DFT results

SeTe5Zn6 (space group #115) | DFT-LDA | volume of the conventional unit cell: 316.6 Å³ | number of atoms in the cell: 12
HgPb2SeTe2 (space group #44) | DFT-LDA | volume of the conventional unit cell: 342.6 Å³ | number of formula units Z: 2
Ca2PtO4 (calcium platinum oxide) (space group #65) | rMS-RPBEl | volume of the conventional unit cell: 210.5 Å³ | number of formula units Z: 2
La2O6SiZn (space group #123) | PET-OMat-S (machine-learned potential) | volume of the conventional unit cell (Z = 1): 115.5 Å³ | volume per atom: 11.55 Å³
Sc3Zr2Si3 (scandium zirconium silicide) (space group #193) | r2SCAN meta-GGA | volume of the conventional unit cell: 314.4 Å³ | number of formula units Z: 2 | volume per atom: 19.65 Å³
B1 PuSb | r2SCAN meta-GGA | volume of the conventional unit cell: 250.2 Å³ | number of atoms in the cell: 8
CLa4S2Se (space group #10) | DFT (PBEsol) | volume of the conventional unit cell: 194.9 Å³ | number of formula units Z: 1 | volume per atom: 24.36 Å³
RbCdCl3 (rubidium cadmium chloride) (space group #62) | DFT (PBE) | volume of the conventional unit cell: 582.8 Å³ | number of formula units Z: 4
F6InSb (space group #148) | r2SCAN meta-GGA | volume of the conventional unit cell (hexagonal axes, 24 atoms): 383.0 Å³
Ni16Ti7RuO32 (nickel titanium ruthenium oxide) (space group #215) | HSE06 hybrid DFT | volume of the conventional unit cell: 579.6 Å³ | number of formula units Z: 1
TaZrN (space group P4/nmm) | PET-OMAD-S (machine-learned potential) | volume of the conventional unit cell (Z = 2): 87.23 Å³ | volume per atom: 14.54 Å³
As4GeSi2 (space group #121) | r2SCAN meta-GGA | volume of the conventional unit cell: 312.8 Å³ | number of atoms in the cell: 14 | volume per atom: 22.34 Å³
Ta4ReSi3 (tantalum rhenium silicide) (space group #140) | DFT (PBEsol) | volume of the conventional unit cell (Z = 4): 484.2 Å³
C3Hf2NZr2 (space group #160) | DFT-LDA | volume of the conventional unit cell (hexagonal axes): 290.1 Å³ | number of atoms in the cell: 24 | volume per atom: 12.09 Å³
rutile-type IrO2 | HISS | volume of the conventional unit cell (Z = 2): 61.91 Å³
β-CN2Sr | HSE06 hybrid DFT | volume of the conventional unit cell (hexagonal axes, 12 atoms): 206.9 Å³ | volume per atom: 17.24 Å³
AuAlS2 (space group R-3m) | DFT (PBEsol) | volume of the conventional unit cell (hexagonal axes): 228.5 Å³ | number of formula units Z: 3
La3IrAu2 (space group C2/m) | r2SCAN meta-GGA | volume of the conventional unit cell (Z = 4): 686.9 Å³
HgZnS2 (mercury zinc sulfide) (space group #8) | Stillinger-Weber (force field) | volume of the conventional unit cell: 357.3 Å³ | number of atoms in the cell: 16
Rb2N2O3Se2S (space group Pm) | DFT (PBEsol) | volume of the conventional unit cell: 237.8 Å³ | number of atoms in the cell: 10 | volume per atom: 23.78 Å³
Ga2In2SbTe3 (space group #44) | DFT (PBEsol) | volume of the conventional unit cell: 423.0 Å³ | number of atoms in the cell: 16
Nb-Fe-Rh compound Nb3FeRh2 (space group #123) | PET-OMat-S (machine-learned potential) | volume of the conventional unit cell (6 atoms): 92.75 Å³ | volume per atom: 15.46 Å³
KSnF3 (potassium tin fluoride) (space group #161) | r2SCAN meta-GGA | volume of the conventional unit cell (hexagonal axes, Z = 6): 591.3 Å³
Ge4SiSn3 (space group #8) | PET-MAD-S 1.6 (machine-learned potential) | volume of the conventional unit cell: 434.8 Å³ | number of atoms in the cell: 16
Ca3N2 (calcium nitride) (space group #12) | r2SCAN meta-GGA | volume of the conventional unit cell: 1043 Å³ | number of atoms in the cell: 60
Na2AgAuF4 (sodium silver gold fluoride) (space group #6) | PET-MAD-S 1.6 (machine-learned potential) | volume of the conventional unit cell: 110.5 Å³ | number of formula units Z: 1
Pt-Ag-Zn compound Pt2AgZn2 (space group #127) | PET-OMat-S (machine-learned potential) | volume of the conventional unit cell: 159.8 Å³ | number of formula units Z: 2
YRhGaSb3 (yttrium rhodium gallium antimonide) (space group #12) | r2SCAN+rVV10 | volume of the conventional unit cell: 1112 Å³ | number of atoms in the cell: 48 | volume per atom: 23.16 Å³
AlAsIn2P2 (space group #156) | DFT (PBE) | volume of the conventional unit cell (Z = 1): 152.5 Å³ | volume per atom: 25.42 Å³
La3FeAl2O9 (space group P4/mmm) | DFT (PBEsol) | volume of the conventional unit cell: 163.6 Å³ | number of atoms in the cell: 15
ZrTiMo2Si4 (space group Pmm2) | DFT (PBE) | volume of the conventional unit cell: 126.2 Å³ | number of formula units Z: 1
4H-ZnS (space group P63mc) | DFT (PBEsol) | volume of the conventional unit cell: 153.9 Å³ | number of formula units Z: 4